Computed values

compound & space group & system & theory & remark & result \\
\hline
In$_{2}$SnO$_{5}$ & Cmcm & Sn on the In site (Sn$_{In}$) & DD-RSH-CAM & - & transition level above valence band (+1/0) 4.22 eV; transition level below conduction band (+1/0) 0.03 eV \\
Rb$_{2}$TbScTe$_{4}$ & P2/m & Rb vacancy (V$_{Rb}$), 1a (0, 0, 0) & DD-RSH-CAM & further charges may be stable; 4f levels left out & transition level above valence band (0/-1) 0.10 eV; transition level below conduction band (0/-1) 2.00 eV \\
K2LiInAs2 & Cmce & interstitial As & r2SCAN+rVV10 with HSE06 band edges & - & transition level above valence band (+1/0) 0.57 eV; transition level below conduction band (+1/0) 0.84 eV; transition level above valence band (0/-1) 0.83 eV; transition level below conduction band (0/-1) 0.59 eV \\
NdBi$_{2}$O$_{4}$Br & P4/mmm & Se-on-Br substitution (Se$_{Br}$) & r2SCAN with HSE06 band edges & 4f levels left out & transition level above valence band (0/-1) 1.11 eV; transition level below conduction band (0/-1) 1.03 eV \\
diamond-cubic germanium & Fd$\bar{3}$m & K at an interstitial site (K$_{i}$) & HSE06 & - & transition level above valence band (+1/0) 0.77 eV; transition level below conduction band (+1/0) 0.00 eV \\
Sr2CaMoO6 & P21/c & Mo on Ca's site & r2SCAN with HSE06 band edges & further charges may be stable & transition level above valence band (+4/+3) 2.87 eV; transition level below conduction band (+4/+3) 0.91 eV \\
Zn$_{2}$Si$_{2}$As$_{3}$P & C2 & O-on-P substitution (O$_{P}$) & r2SCAN with HSE06 band edges & - & transition level above valence band (+1/-1) 1.11 eV; transition level below conduction band (+1/-1) 0.68 eV \\
MgZrN2 & I41/amd & Li on Mg's site & HSE06 & - & transition level above valence band (0/-1) 0.00 eV; transition level below conduction band (0/-1) 1.60 eV \\
scheelite LuNbO4 & I41/a & Mg on Lu's site & r2SCAN with HSE06 band edges & - & transition level above valence band (+1/-1) 1.06 eV; transition level below conduction band (+1/-1) 4.29 eV \\
monoclinic zirconium oxide & P2$_{1}$/c & Co at an interstitial site (Co$_{i}$) & HSE06 & - & transition level above valence band (0/-1) 4.94 eV; transition level below conduction band (0/-1) 0.31 eV \\
InGa$_{2}$Te$_{3}$ & C2/m & As-on-Te substitution (As$_{Te}$), Wyckoff position 4i (0.16, 0, 0.69) & r2SCAN+rVV10 with HSE06 band edges & - & transition level above valence band (0/-1) 0.09 eV; transition level below conduction band (0/-1) 1.53 eV \\
CuScS$_{2}$ & P3m1 & Sc interstitial (Sc$_{i}$) & HSE06 & further charges may be stable & transition level above valence band (+3/+2) 0.99 eV; transition level below conduction band (+3/+2) 0.90 eV; transition level above valence band (+2/+1) 1.74 eV; transition level below conduction band (+2/+1) 0.15 eV \\
Zn$_{2}$SnSiN$_{4}$ & Pmn2$_{1}$ & Zn vacancy (V$_{Zn}$) & HSE06 & - & transition level above valence band (-1/-2) 1.24 eV; transition level below conduction band (-1/-2) 1.31 eV \\
CdGa$_{4}$P$_{4}$S & R3m & Cd vacancy (V$_{Cd}$) & HSE06 & further charges may be stable & transition level above valence band (-1/-2) 0.82 eV; transition level below conduction band (-1/-2) 1.54 eV \\
Cu$_{2}$SiTe$_{3}$ & Cc & N-on-Te substitution (N$_{Te}$), 4a (0.38, 0.08, 0.13) & r2SCAN+rVV10 with HSE06 band edges & - & transition level above valence band (0/-1) 0.03 eV; transition level below conduction band (0/-1) 0.84 eV \\
monoclinic HfO2 & P21/c & Lu on Hf's site next to Sn on Hf's site & r²SCAN & - & transition level above valence band (0/-1) 0.09 eV; transition level above valence band (-1/-3) 4.01 eV \\